Calculated properties

We ran PBE+D3(BJ) on an ultrathin sheet of WSSe (bilayer, 0° twist, S at the hollow site) and found that its interlayer binding energy of the bilayer is 0.534 J/m^2. We ran PET-OMat-S+D3(BJ) (machine-learned potential) on an ultrathin sheet of WSTe (bilayer, parallel stacking, S over W) and found that its interlayer binding energy of the bilayer is 0.590 J/m^2. When a sheet of InS (two layers, turned 180°, S over In) is calculated with PBE+D3(BJ), the interlayer binding energy of the bilayer is 0.282 J/m^2. We ran LDA on a sheet of NiClBr (two layers, parallel, Cl over Ni) (remark: doubtful) and found that its interlayer binding energy of the bilayer is 0.175 J/m^2.